Simulation summary

N-type carriers in Ag2CdSiO4 (I-4) was studied in r2SCAN+SOC (remark: The undoped crystal's own electrons and holes change the coefficient by 10 μV/K or more up to 10¹⁹ per cm³ at 600 K and up to 10¹⁹ at 900 K, and the second set's often at heavier doping and lower temperature too. Those values hang on the gap, and on giving electrons and holes the same relaxation time. r2SCAN usually makes a gap too narrow. HSE06 gives these bands a gap of 1.24 eV), where its Seebeck coefficient S at T = 900 K and doping concentration 1e+18 cm⁻³ equals -149 uV/K, its Seebeck coefficient S at T = 900 K and doping concentration 1e+19 cm⁻³ equals -170 uV/K and its Seebeck coefficient S at T = 900 K and doping concentration 1e+20 cm⁻³ equals -130 uV/K.
P-type transport in brannerite cadmium metavanadate was studied in r2SCAN+SOC, where its Seebeck coefficient S at T = 900 K and doping concentration 1e+18 cm⁻³ equals 776 uV/K, its Seebeck coefficient S at T = 900 K and doping concentration 1e+19 cm⁻³ equals 577 uV/K, its Seebeck coefficient S at T = 900 K and doping concentration 1e+20 cm⁻³ equals 380 uV/K and its Seebeck coefficient S at T = 900 K and doping concentration 1e+21 cm⁻³ equals 191 uV/K.
N-type carriers in orthorhombic-I zirconium(IV) oxide (Pbca) was studied in HSE06+SOC, where its Seebeck coefficient S at T = 900 K and doping concentration 1e+18 cm⁻³ equals -769 uV/K, its Seebeck coefficient S at T = 900 K and doping concentration 1e+19 cm⁻³ equals -571 uV/K, its Seebeck coefficient S at T = 900 K and doping concentration 1e+20 cm⁻³ equals -373 uV/K and its Seebeck coefficient S at T = 900 K and doping concentration 1e+21 cm⁻³ equals -180 uV/K.
P-type transport in CuCd2GaTe4 (I-42m) was studied in HSE06+SOC, where its Seebeck coefficient S at T = 900 K and doping concentration 1e+18 cm⁻³ equals 607 uV/K, its Seebeck coefficient S at T = 900 K and doping concentration 1e+19 cm⁻³ equals 412 uV/K, its Seebeck coefficient S at T = 900 K and doping concentration 1e+20 cm⁻³ equals 225 uV/K and its Seebeck coefficient S at T = 900 K and doping concentration 1e+21 cm⁻³ equals 86 uV/K.
Within HSE, p-type transport in NaDySe2 (R-3m) is found to have a Seebeck coefficient S at T = 900 K and doping concentration 1e+18 cm⁻³ of 723 uV/K, a Seebeck coefficient S at T = 900 K and doping concentration 1e+19 cm⁻³ of 525 uV/K, a Seebeck coefficient S at T = 900 K and doping concentration 1e+20 cm⁻³ of 331 uV/K and a Seebeck coefficient S at T = 900 K and doping concentration 1e+21 cm⁻³ of 153 uV/K.
P-type transport in Bi2MgSnO6 (R3) was studied in HSE06+SOC, where its Seebeck coefficient S at T = 900 K and doping concentration 1e+18 cm⁻³ equals 836 uV/K, its Seebeck coefficient S at T = 900 K and doping concentration 1e+19 cm⁻³ equals 638 uV/K, its Seebeck coefficient S at T = 900 K and doping concentration 1e+20 cm⁻³ equals 439 uV/K and its Seebeck coefficient S at T = 900 K and doping concentration 1e+21 cm⁻³ equals 242 uV/K.
Within HSE06+SOC, p-type transport in CaBi2O6 (P42/mnm) is found to have a Seebeck coefficient S at T = 900 K and doping concentration 1e+18 cm⁻³ of 354 uV/K, a Seebeck coefficient S at T = 900 K and doping concentration 1e+19 cm⁻³ of 543 uV/K, a Seebeck coefficient S at T = 900 K and doping concentration 1e+20 cm⁻³ of 352 uV/K and a Seebeck coefficient S at T = 900 K and doping concentration 1e+21 cm⁻³ of 167 uV/K.
Within HSE06+SOC, holes in Ba3GeO4 (Pmn21) is found to have a Seebeck coefficient S at T = 900 K and doping concentration 1e+18 cm⁻³ of 719 uV/K, a Seebeck coefficient S at T = 900 K and doping concentration 1e+19 cm⁻³ of 521 uV/K, a Seebeck coefficient S at T = 900 K and doping concentration 1e+20 cm⁻³ of 326 uV/K and a Seebeck coefficient S at T = 900 K and doping concentration 1e+21 cm⁻³ of 153 uV/K.
Within r2SCAN+SOC, electrons in ZnBeTe2 (Pmn21) is found to have a Seebeck coefficient S at T = 900 K and doping concentration 1e+18 cm⁻³ of -667 uV/K, a Seebeck coefficient S at T = 900 K and doping concentration 1e+19 cm⁻³ of -470 uV/K, a Seebeck coefficient S at T = 900 K and doping concentration 1e+20 cm⁻³ of -284 uV/K and a Seebeck coefficient S at T = 900 K and doping concentration 1e+21 cm⁻³ of -141 uV/K.
Within HSE06+SOC, n-type carriers in lead fluoride iodide (P4/nmm) is found to have a Seebeck coefficient S at T = 900 K and doping concentration 1e+18 cm⁻³ of -543 uV/K, a Seebeck coefficient S at T = 900 K and doping concentration 1e+19 cm⁻³ of -348 uV/K, a Seebeck coefficient S at T = 900 K and doping concentration 1e+20 cm⁻³ of -176 uV/K and a Seebeck coefficient S at T = 900 K and doping concentration 1e+21 cm⁻³ of -98 uV/K.
Electrons in Ba3SiO (Pnma) was studied in HSE06+SOC, where its Seebeck coefficient S at T = 900 K and doping concentration 1e+18 cm⁻³ equals -134 uV/K, its Seebeck coefficient S at T = 900 K and doping concentration 1e+19 cm⁻³ equals -334 uV/K, its Seebeck coefficient S at T = 900 K and doping concentration 1e+20 cm⁻³ equals -211 uV/K and its Seebeck coefficient S at T = 900 K and doping concentration 1e+21 cm⁻³ equals -86 uV/K.
Within r2SCAN+SOC, n-type carriers in Sr2PtTiO6 (I4/m) (remark: The undoped crystal's own electrons and holes change the coefficient by 10 μV/K or more up to 10¹⁸ per cm³ at 900 K, and the second set's often at heavier doping and lower temperature too. Those values hang on the gap, and on giving electrons and holes the same relaxation time. r2SCAN usually makes a gap too narrow. HSE06 gives these bands a gap of 2.48 eV) is found to have a Seebeck coefficient S at T = 900 K and doping concentration 1e+18 cm⁻³ of -688 uV/K, a Seebeck coefficient S at T = 900 K and doping concentration 1e+19 cm⁻³ of -503 uV/K, a Seebeck coefficient S at T = 900 K and doping concentration 1e+20 cm⁻³ of -308 uV/K and a Seebeck coefficient S at T = 900 K and doping concentration 1e+21 cm⁻³ of -132 uV/K.
N-type carriers in C54 RuAl2 was studied in HSE06+SOC, where its Seebeck coefficient S at T = 900 K and doping concentration 1e+18 cm⁻³ equals 166 uV/K, its Seebeck coefficient S at T = 900 K and doping concentration 1e+19 cm⁻³ equals -344 uV/K, its Seebeck coefficient S at T = 900 K and doping concentration 1e+20 cm⁻³ equals -399 uV/K and its Seebeck coefficient S at T = 900 K and doping concentration 1e+21 cm⁻³ equals -221 uV/K.
P-type transport in CuMg2AlSe4 (I-42m) was studied in HSE06+SOC, where its Seebeck coefficient S at T = 900 K and doping concentration 1e+18 cm⁻³ equals 797 uV/K, its Seebeck coefficient S at T = 900 K and doping concentration 1e+19 cm⁻³ equals 599 uV/K, its Seebeck coefficient S at T = 900 K and doping concentration 1e+20 cm⁻³ equals 402 uV/K and its Seebeck coefficient S at T = 900 K and doping concentration 1e+21 cm⁻³ equals 218 uV/K.
Within r2SCAN+SOC, n-type carriers in BiRhS (P213) (remark: The undoped crystal's own electrons and holes change the coefficient by 10 μV/K or more up to 10¹⁹ per cm³ at 600 K and up to 10²⁰ at 900 K, and the second set's often at heavier doping and lower temperature too. Those values, of which some even have their sign reversed, hang on the gap, and on giving electrons and holes the same relaxation time. r2SCAN usually makes a gap too narrow. HSE06 gives these bands a gap of 0.74 eV) is found to have a Seebeck coefficient S at T = 900 K and doping concentration 1e+18 cm⁻³ of 99 uV/K, a Seebeck coefficient S at T = 900 K and doping concentration 1e+19 cm⁻³ of 44 uV/K, a Seebeck coefficient S at T = 900 K and doping concentration 1e+20 cm⁻³ of -282 uV/K and a Seebeck coefficient S at T = 900 K and doping concentration 1e+21 cm⁻³ of -202 uV/K.
Within r2SCAN+SOC, n-type carriers in Ca2BiScO6 (P21/c) is found to have a Seebeck coefficient S at T = 900 K and doping concentration 1e+18 cm⁻³ of -680 uV/K, a Seebeck coefficient S at T = 900 K and doping concentration 1e+19 cm⁻³ of -483 uV/K, a Seebeck coefficient S at T = 900 K and doping concentration 1e+20 cm⁻³ of -294 uV/K and a Seebeck coefficient S at T = 900 K and doping concentration 1e+21 cm⁻³ of -135 uV/K.
N-type carriers in barium disulfide (C2/c) was studied in HSE06+SOC, where its Seebeck coefficient S at T = 900 K and doping concentration 1e+18 cm⁻³ equals -766 uV/K, its Seebeck coefficient S at T = 900 K and doping concentration 1e+19 cm⁻³ equals -568 uV/K, its Seebeck coefficient S at T = 900 K and doping concentration 1e+20 cm⁻³ equals -369 uV/K and its Seebeck coefficient S at T = 900 K and doping concentration 1e+21 cm⁻³ equals -167 uV/K.
N-type carriers in Hg3SeS2 (Cmc21) was studied in HSE06+SOC, where its Seebeck coefficient S at T = 900 K and doping concentration 1e+18 cm⁻³ equals -133 uV/K and its Seebeck coefficient S at T = 900 K and doping concentration 1e+19 cm⁻³ equals -111 uV/K.
Within r2SCAN+SOC, n-type carriers in Sr5Mo2N7 (P-1) is found to have a Seebeck coefficient S at T = 900 K and doping concentration 1e+18 cm⁻³ of -723 uV/K, a Seebeck coefficient S at T = 900 K and doping concentration 1e+19 cm⁻³ of -528 uV/K, a Seebeck coefficient S at T = 900 K and doping concentration 1e+20 cm⁻³ of -331 uV/K and a Seebeck coefficient S at T = 900 K and doping concentration 1e+21 cm⁻³ of -141 uV/K.
Within HSE06+SOC, n-type carriers in Y2MoSiO8 (I-4) is found to have a Seebeck coefficient S at T = 900 K and doping concentration 1e+18 cm⁻³ of -781 uV/K, a Seebeck coefficient S at T = 900 K and doping concentration 1e+19 cm⁻³ of -583 uV/K, a Seebeck coefficient S at T = 900 K and doping concentration 1e+20 cm⁻³ of -385 uV/K and a Seebeck coefficient S at T = 900 K and doping concentration 1e+21 cm⁻³ of -188 uV/K.
P-type transport in Li2Ga2GeS6 (Fdd2) was studied in HSE06+SOC, where its Seebeck coefficient S at T = 900 K and doping concentration 1e+18 cm⁻³ equals 733 uV/K, its Seebeck coefficient S at T = 900 K and doping concentration 1e+19 cm⁻³ equals 535 uV/K, its Seebeck coefficient S at T = 900 K and doping concentration 1e+20 cm⁻³ equals 340 uV/K and its Seebeck coefficient S at T = 900 K and doping concentration 1e+21 cm⁻³ equals 161 uV/K.
Within HSE06+SOC, p-type transport in Ba2MgB6O12 (R-3) is found to have a Seebeck coefficient S at T = 900 K and doping concentration 1e+18 cm⁻³ of 795 uV/K, a Seebeck coefficient S at T = 900 K and doping concentration 1e+19 cm⁻³ of 597 uV/K, a Seebeck coefficient S at T = 900 K and doping concentration 1e+20 cm⁻³ of 398 uV/K and a Seebeck coefficient S at T = 900 K and doping concentration 1e+21 cm⁻³ of 198 uV/K.
Within r2SCAN+SOC, n-type carriers in platinum disulphide (R-3m) (remark: The undoped crystal's own electrons and holes change the coefficient by 10 μV/K or more up to 10¹⁸ per cm³ at 900 K, and the second set's often at heavier doping and lower temperature too. Those values hang on the gap, and on giving electrons and holes the same relaxation time. r2SCAN usually makes a gap too narrow. HSE06 gives these bands a gap of 1.55 eV) is found to have a Seebeck coefficient S at T = 900 K and doping concentration 1e+18 cm⁻³ of -498 uV/K, a Seebeck coefficient S at T = 900 K and doping concentration 1e+19 cm⁻³ of -561 uV/K, a Seebeck coefficient S at T = 900 K and doping concentration 1e+20 cm⁻³ of -373 uV/K and a Seebeck coefficient S at T = 900 K and doping concentration 1e+21 cm⁻³ of -183 uV/K.
Electrons in Mg4P6N12S (I-43m) was studied in r2SCAN+SOC, where its Seebeck coefficient S at T = 900 K and doping concentration 1e+18 cm⁻³ equals -548 uV/K, its Seebeck coefficient S at T = 900 K and doping concentration 1e+19 cm⁻³ equals -351 uV/K, its Seebeck coefficient S at T = 900 K and doping concentration 1e+20 cm⁻³ equals -169 uV/K and its Seebeck coefficient S at T = 900 K and doping concentration 1e+21 cm⁻³ equals -79 uV/K.